First-principles data

## RbIn5S8 [C2/m], self-trapped electron
r²SCAN results
remark: no self-trapped carrier was found
polaron binding energy: 0.00 eV

## BiGaIr2S6 [No. 11], self-trapped electron
r²SCAN results
remark: no self-trapped carrier was found
polaron binding energy: 0.00 eV

## tetragonal BiOCl [P4/nmm], self-trapped electron
r2SCAN+rVV10 results
remark: no self-trapped carrier was found
polaron binding energy: 0.00 eV

## Cu2BeSiTe4 [No. 121], self-trapped hole
r2SCAN+rVV10 results
remark: no self-trapped carrier was found
polaron binding energy: 0.00 eV

## rhombohedral Al4C3 [R-3m], self-trapped electron
r²SCAN results
remark: no self-trapped carrier was found
polaron binding energy: 0.00 eV

## GaAlSb2 [R3m], self-trapped electron
r2SCAN+rVV10 results
remark: no self-trapped carrier was found
polaron binding energy: 0.00 eV